Calculated properties

r²SCAN run on Ca₃Mg₉Ag₂ [Immm, no. 71] finished: Drude plasma frequency = 5.07 eV, Fermi velocity v_F (rms) = 6.76 ×10⁵ m/s, resistivity–mean free path product (ρλ) = 13.9 ×10⁻¹⁶ Ω m², minimum unscreened plasma frequency = 4.83 eV, ħω_p (max) = 5.30 eV, resistivity scaling figure of merit ρλ for the best axis = 13.3 ×10⁻¹⁶ Ω m²
rev-vdW-DF2 run on PbFAt [P4/nmm, no. 129], 2D sheet, 1L finished: cleaving energy = 0.24 J/m2
r²SCAN run on La₃Ti₄O₁₂ [Im3̄, no. 204] finished: bulk modulus K = 197 GPa
r2SCAN with HSE06 band edges run on Ca3Al2P4 [C2/c], Al vacancy, in the growth that favours it most (remark: further charges may be stable) finished: E_f(q = +3, E_F = E_VBM) = 1.60 eV, E_f(q = +2, E_F = E_VBM) = 1.79 eV, E_f(q = +1, E_F = E_VBM) = 1.82 eV, E_f(q = 0, E_F = E_VBM) = 2.80 eV, E_f(q = -1, E_F = E_VBM) = 2.98 eV, E_f(q = -2, E_F = E_VBM) = 4.00 eV
r²SCAN run on AgTaWO6 [P-31c] finished: electron DOS effective mass = 3.5 m₀, effective density of states for electrons at T = 300 K = 1.6e+20 per cm³, energy separation to the next conduction band = 0.05 eV, effective hole mass = 1.3 m₀, hole density-of-states effective mass = 3.0 m₀, N_v at 300 K = 1.3e+20 per cm³
r²SCAN run on gamma-diindium triselenide finished: aa component of the lattice thermal conductivity tensor at 300 K (BTE with r2SCAN force constants) = 1.28 W/(m·K), lattice contribution to the thermal conductivity along b at 300 K (Boltzmann transport, r2SCAN meta-GGA) = 1.28 W/(m·K), c-axis lattice thermal conductivity at 300 K from the Boltzmann transport equation with r2SCAN = 1.27 W/(m·K), phonon MFP at 50% of cumulative κ_L at 300 K from the Boltzmann transport equation with r2SCAN = 76.0 nm, κ_L (avg., isotopically pure, 300 K, r2SCAN-BTE) = 1.29 W/(m·K), four-phonon contribution to the total scattering rate of heat-carrying phonons at 300 K (BTE, r2SCAN) = 9.0 % [expt.: In2Se3 (α): thermal conductivity 1.05 W/(m K) (300 K); In2Se3 (β, R-3m): thermal conductivity 4 W/(m K) (in the basal plane, 5 nm thick layer, micro-Raman with FEA)]
r2SCAN+rVV10 run on InAlSe₂ [I4/mcm, no. 140], at T = 300 K finished: phonon frequency at which cumulative κ_lat reaches 50% of the total = 65 1/cm, phonon frequency at which cumulative κ_lat reaches 90% of the total = 167 1/cm
r²SCAN run on Ag₃SbO₄ [P4̄3n, no. 218] finished: V/N = 15.4 Å^3/atom
r2SCAN+rVV10 run on In4Te3Se [P2/c], (10-1) surface finished: specific surface energy = 0.33 J/m2
r²SCAN run on half-Heusler MgAuSn [F-43m] finished: phonon energy ħω below which 50% of the resistivity ρ(77 K) arises = 11 meV
r2SCAN+rVV10 run on Ag₄PbMg₁₃In₂Te₂₀ [P1, no. 1] finished: bulk modulus K = 34 GPa
r²SCAN run on RhTiRuSe₄ [Cm, no. 8] finished: energy span of the magnon dispersion = 65 meV
r2SCAN shifted to the HSE06 gap run on AgVS₂ [C2/m, no. 12] finished: calculated absorption onset energy minus bandgap = 0.11 eV, photon energy at which the direct absorption coefficient reaches 10 μm⁻¹ = 1.91 eV, direct-transition absorption coefficient α(589 nm) = 32 per μm, ideal solar cell efficiency η (thickness L = 0.5 μm, direct absorption) = 28.0 %
r²SCAN run on CaTe3O8 [C2/c] finished: distance to the convex hull = 0.0 meV/atom, E_coh = 4.17 eV/atom, density = 5.65 g/cm³, E_form (SOC) = -1.522 eV/atom [expt.: density 5.699 g/cm³ (carlfriesite, calculated from cell, X-ray)]
r2SCAN+rVV10 run on silver mercury iodide [I4̄, no. 82] finished: average phonon frequency of the Ag atoms = 68 1/cm, average phonon frequency of the Hg atoms = 59 1/cm, average phonon frequency of the I atoms = 82 1/cm
rMS-RPBEl run on La₂MgZnN [P4/mmm, no. 123], external pressure of 1.5 GPa finished: DOS within ~0.2 eV of E_F = 0.718 states/eV per atom
r²SCAN run on Hf₂Cu₂PbSiAs₂ [P4̄m2, no. 115] finished: V/N = 17.3 Å^3/atom
r2SCAN+U run on Cr₃V(PO₄)₆ [P1, no. 1] finished: calculated lowest direct bandgap = 0.21 eV
r²SCAN run on Ag₅ZnGa₆ [C2/m, no. 12] finished: Drude plasma frequency = 8.10 eV, Fermi velocity v_F (rms) = 11.7 ×10⁵ m/s, resistivity–mean free path product (ρλ) = 9.17 ×10⁻¹⁶ Ω m², minimum unscreened plasma frequency = 6.90 eV, ħω_p (max) = 8.74 eV, resistivity scaling figure of merit ρλ for the best axis = 8.07 ×10⁻¹⁶ Ω m²
r²SCAN run on Cu₄TeSeS₂ [I4̄, no. 82] finished: absorption cross section per particle volume (C_abs/V) for a small sphere immersed in water, 400 to 700 nm = 57 μm²/μm³, absorption cross section per particle volume (C_abs/V) for a small sphere immersed in water, 700 to 1350 nm = 3.9 μm²/μm³
r²SCAN run on HfTi₃Se [Pnma, no. 62] finished: DOS(E_F) (with SOC) = 0.78 per eV per atom
PBEsol run on CdI2, Al substituting for Cd in a sheet, 1 in 12 finished: electron work function = 3.88 eV
DD-r2SCANH with spin-orbit coupling run on Li₅TaO₅ [C2/m, no. 12] finished: calculated E_gap = 6.86 eV
HSE06 run on PbAl(OH)₂F₃ [P1̄, no. 2] finished: clamped-ion dielectric permittivity ε(∞) = 2.77, refractive index = 1.66, linear birefringence = 0.042, R (below E_g) = 0.062, electronic polarizability α_e = 8.58 Å³ per formula unit [expt.: refractive index 1.682 (artroeite, single crystal, at 589 nm, middle principal value)]